Simulation summary

[r2SCAN, harmonic, at constant volume] WSi in P4/nmm: isochoric heat capacity at 298 K from r2SCAN harmonic lattice dynamics = 43.6 J/(mol K)
[r2SCAN, harmonic, at constant volume] Ni5Ta3O12 in R3c: isochoric heat capacity at 298 K from r2SCAN harmonic lattice dynamics = 396 J/(mol K)
[r2SCAN, harmonic, at constant volume] GaGe2Sb in I-42d: isochoric heat capacity at 298 K from r2SCAN harmonic lattice dynamics = 94.0 J/(mol K)
[r2SCAN+rVV10, harmonic, at constant volume] Fr6Te2S in I4/mmm: isochoric heat capacity at 298 K from r2SCAN harmonic lattice dynamics = 222.3 J/(mol K)